First-principles data

Formula & Space group & System & Theory & Remark & Result & expt. \\
\hline
SrHOBr & P6$_{3}$mc & nitrogen substituting for oxygen, 1 out of 8 & GGA-PBEsol & - & net spin moment of the cell 1 μB & - \\
ordered Cd$_{0.8}$Zn$_{0.2}$Se & I-4 & - & r2SCAN with the gap of HSE06, with independent particles & - & highest principal refractive index at 1550 nm 2.52 & - \\
I4/mcm TlSe(100) on P63/m LaBr3(10-10) & - & - & r2SCAN+rVV10 & - & work of separation 0.27 J/m²; shortest distance across 3.27 Å; interface dipole -0.18 eV & - \\
ReBa$_{2}$H$_{7}$ & Cm & - & HISS+SOC & - & calculated smallest direct gap 2.953 eV & - \\
KHBr & C2/m & - & r2SCAN+rVV10 shifted to the HSE06 gap & - & onset of direct absorption at 1 per μm 6.21 eV; calculated onset above band gap 0.01 eV; onset of direct absorption at 10 per μm 6.45 eV; direct absorption at 589 nm 0.00 per μm; efficiency of an ideal solar cell 0.5 μm thick by direct absorption 0.0 % & - \\
BiCoTi & F-43m & - & vdW-DF3-opt2 & - & lowest optical phonon at the zone centre (negative if imaginary) 205.1 cm⁻¹ & - \\
InAgCa & P-62m & - & r²SCAN & - & reflectance (450 nm) 55 %; reflectance (550 nm) 67 %; reflectance (633 nm) 72 %; reflectance (650 nm) 71 % & - \\
CrMo$_{2}$B$_{2}$ & P4/mbm & - & r²SCAN & - & mean Bader charge (Mo) 0.66 e; mean Bader charge (Cr) 0.59 e; mean Bader charge (B) -0.96 e & - \\
rhombohedral LaAlO3 & R-3c & vacancy of La next to interstitial H & r²SCAN & v_La–H_i(-4) is lower with its parts further apart; at or just beyond a band edge in HSE06 & transition level above valence band (-2/-4) 4.60 eV & - \\
Na$_{16}$Rb$_{8}$Sb$_{7}$AsSe$_{32}$ & I-42m & (001) face & r²SCAN & - & surface energy 0.44 J/m² & - \\
Sr$_{3}$BN$_{3}$ & P4/mmm & - & HSE06+SOC & - & undoped conductivity over relaxation time (900 K) 0.0022 ×10¹⁸ per Ω m s & - \\
RuCoO$_{4}$ & I4$_{1}$md & - & r2SCAN+U & - & energy above hull 37 meV/atom; density 6.49 g/cm³ & - \\
PtNi$_{3}$ & P4/mmm & (100) face, outermost layer a half-occupied layer of Ni, subsurface NiPt & r²SCAN & - & moment within spheres of topmost atoms (Ni) 1.04 μB & - \\
CaMo$_{3}$O$_{13}$P$_{3}$ & P2$_{1}$/m & - & r2SCAN+U & - & elastic constant (C44) 30.0 GPa; elastic constant (C55) 34.4 GPa; elastic constant (C66) 39.2 GPa; elastic constant (C15) -1.9 GPa; elastic constant (C25) 1.4 GPa; elastic constant (C35) 13.0 GPa & - \\
Cr$_{5}$V$_{6}$Si & Immm & - & r²SCAN & - & net moment 0.08 μB per atom & - \\
SmPdGa & Pnma & - & r²SCAN & - & density 8.91 g/cm³; energy above competing phases -32 meV/atom; states at Fermi level 0.56 per eV per atom & - \\
NaCa2GdFe4Ti8O24 & Pm & - & r2SCAN+U & the magnetic order is undecided & net moment 0.17 μB per atom & - \\
ordered Hf$_{0.5}$Ti$_{0.5}$O$_{2}$ & P-42$_{1}$m & - & B3LYP & - & calculated widest gap near the Fermi level 4.134 eV; calculated gap between filled and empty levels 4.134 eV & Hf0.5Ti0.5O2 (orthorhombic, Pbcn): optical gap = 3.42 eV (film, annealed, indirect allowed transition, XPS Hf:Ti 0.38:0.62, optical absorption) \\
CsCmO$_{2}$ & P6$_{3}$/mmc & - & r²SCAN & - & distance to the next valence band of its spin 0.00 eV & - \\
Sn$_{4}$SbTe$_{3}$ & I4/mmm & - & r2SCAN+rVV10 & - & electrons per atom (filled shells, Sn 5s) 1.8; band centre from the Fermi level (filled shells, Sn 5s) -6.44 eV; electrons per atom (filled shells, Sn 5p) 2.1; electrons per atom (filled shells, Sb 5s) 1.7; band centre from the Fermi level (filled shells, Sb 5s) -9.18 eV; electrons per atom (filled shells, Sb 5p) 3.4 & - \\
LaAcN₂ & R3̄m & - & r²SCAN & - & mean electron mass 0.27 electron masses & - \\
MnP-type palladium monosilicide & Pnma & (100) plane strained biaxially by -3.6%, remaining dimensions unchanged & HSE & - & lowest optical phonon at the zone centre (negative if imaginary) 107.8 cm⁻¹ & - \\
BiPbFr & Imm2 & - & r2SCAN+rVV10 & - & electrons per atom (filled shells, Bi 6p) 3.4; band centre from the valence band top (filled shells, Bi 6p) -1.78 eV & - \\
ZnSe(100) [F-43m] covered by TiAl(110) [P4/mmm] & - & - & r2SCAN+rVV10 & this method failed a lab check: work of separation & work of separation 1.72 J/m² & - \\
C16H16N2O5Zn & P-1 & - & HSE & - & calculated least direct gap 4.72 eV; calculated band gap with spin-orbit coupling 4.70 eV & - \\
Al$_{3}$AgSc$_{4}$ & Pmmm & - & r²SCAN & - & elastic constant (C11) 102 GPa; elastic constant (C12) 74.2 GPa; elastic constant (C13) 72.7 GPa; elastic constant (C22) 167 GPa; elastic constant (C23) 6.2 GPa; elastic constant (C33) 171 GPa & - \\
Sc$_{5}$CS$_{5}$ & C2/m & - & r²SCAN & - & field gradient Vzz (C) 1.24 ×10²¹ V/m²; field gradient's asymmetry (C) 0.04 & - \\
ordered Ba$_{0.75}$Sr$_{0.25}$O & Pm-3m & +4.5% [110]/[001] shear strain & r²SCAN & - & lowest optical phonon at the zone centre (negative if imaginary) -85.25 cm⁻¹; mean electronic relative permittivity 3.807; long-wavelength refractive index (mean over directions) 1.951 & - \\
Mg3ZnO4 & P4/mmm & Mg vacancy, site 2h at 0.5 0.5 0.25, in the growth that favours it most & r2SCAN with HSE06 band edges & further charges may be stable & formation energy with Fermi level in mid gap 0.66 eV & - \\
ScGa2CrSe6 & Pmn21 & - & r2SCAN+rVV10 & - & density 4.81 g/cm³; energy above competing phases 5 meV/atom; cohesive energy 4.08 eV/atom & - \\
Ni$_{2}$CrB$_{4}$ & Immm & - & r2SCAN+SOC & - & orbital moments (spins along c, Cr) -0.019 μB & - \\
ordered Hg$_{0.25}$Cd$_{0.75}$S$_{0.5}$Te$_{0.5}$ & P3m1 & - & HSE & - & volume 30.3 Å³ per atom & - \\